DFT results

tetragonal LaCuOSe (space group P4/nmm), (102) surface plane
functional: learned potential, on a structure that it relaxed and DFT didn't
adsorption energy of CO by a learned potential, which relaxed the structure: -0.43 eV